DFT results

GGA-PBEsol run on TiMo2Si2C5 in R3m, +2% biaxial strain in the (0001) plane, other dimensions held finished: lowest optical phonon at the zone centre (negative if imaginary) = 63.44 cm⁻¹